Crystal	Space group	Case	Method	Result	experiment
CaNi(CN)2	R-3m	-	r²SCAN	magnetization M 0.00 μB/atom	-
Hf12Ta2Sn	R-3	-	r²SCAN	formation energy per atom 0.05 eV atom⁻¹	-
TlF	No. 225	-	HSEsol	calculated minimum direct band gap 2.79 eV; mass density 8.75 g/cm3	TlF (orthorhombic, Pbcm): density = 8.36 g/cm³
SrN	No. 64	-	r²SCAN	mean atomic volume 17.9 A^3/atom	-
MoCrAlC	No. 186	-	GGA-PBEsol	density of states within about 0.2 eV of the Fermi energy 0.669 states/eV per atom	-
BaCu2SnSe4	No. 40	-	r²SCAN+rVV10	formation energy per atom -0.87 eV atom⁻¹	-
TiW2CN2	No. 187	-	GGA-PBEsol	elastic tensor component C33 868.8 GPa; elastic tensor component C44 251.9 GPa; intraband plasma frequency ωp (isotropic average) 2.573 eV; free-carrier plasma energy in the ab plane 3.005 eV; bare c-axis plasma frequency ωp,c 1.341 eV; product of resistivity and electron mean free path, averaged over directions 25.76 10⁻¹⁶ Ω m²	-
Sc3TiFe2Si4	No. 8	-	GGA-PBE	mass density 4.31 g/cm3; decomposition energy ΔEd (compound minus competing phases) 44 meV/atom; cohesive energy 5.31 eV atom⁻¹; density of states at the Fermi energy 0.89 per eV per atom	-
Mg2ScTaO6	No. 2	-	r²SCAN+rVV10	mean atomic volume 11.4 A^3/atom	-
AlGaB2N4	No. 38	+2% strain along [001], no Poisson relaxation	HSE06@PBE	calculated energy gap 4.33 eV	-
CsPaSe3	Pm-3m	-	HSE	calculated energy gap 1.58 eV	-
B1 BaO	-	-	GLLB-SC	mh* (harmonic average over directions) 1.041 m₀	-
UFeAl	No. 189	-	r²SCAN	mean atomic volume 17.3 A^3/atom	-
RbYTe5	No. 100	-	r²SCAN+rVV10	mass density 5.56 g/cm3; decomposition energy ΔEd (compound minus competing phases) 136 meV/atom; cohesive energy 3.34 eV atom⁻¹	-
Li3CuO2	No. 72	-	HSE	calculated minimum direct band gap 3.22 eV	-
AlB2P2As	No. 119	+1.5% [001] uniaxial strain	DFT-LDA	elastic strain energy 2.279 meV/atom; applied uniaxial stress (σ > 0 for tension) 3.350 GPa	-